{"compound": "AgMgPt", "space_group": "C2/m, monoclinic", "method": "r2SCAN meta-GGA", "E above hull [meV atom⁻¹]": 106, "cohesive energy E_c [eV atom⁻¹]": 3.92, "DOS at E_F [per eV per atom]": 0.28, "bare linear specific-heat coefficient γ_b [mJ/(mol K²)]": 2.01, "ρ [g/cc]": 11.11, "ΔE_f with SOC [eV atom⁻¹]": -0.474}
{"compound": "Rh4Ti11Zn9", "space_group": "Cmmm, orthorhombic", "method": "r2SCAN meta-GGA", "E above hull [meV atom⁻¹]": 47, "cohesive energy E_c [eV atom⁻¹]": 4.04, "DOS at E_F [per eV per atom]": 0.51, "bare linear specific-heat coefficient γ_b [mJ/(mol K²)]": 28.8, "ρ [g/cc]": 6.84}
{"compound": "RuSi2Y", "space_group": "Pnma, orthorhombic", "method": "r2SCAN meta-GGA", "E above hull [meV atom⁻¹]": 31, "cohesive energy E_c [eV atom⁻¹]": 5.81, "DOS at E_F [per eV per atom]": 0.42, "bare linear specific-heat coefficient γ_b [mJ/(mol K²)]": 3.96, "ρ [g/cc]": 5.89}
{"compound": "Ag7Au2In2Sn", "space_group": "Imm2", "method": "r2SCAN meta-GGA", "E above hull [meV atom⁻¹]": 43, "cohesive energy E_c [eV atom⁻¹]": 2.97, "DOS at E_F [per eV per atom]": 0.25, "bare linear specific-heat coefficient γ_b [mJ/(mol K²)]": 7.0, "ρ [g/cc]": 11.01, "ΔE_f with SOC [eV atom⁻¹]": -0.056}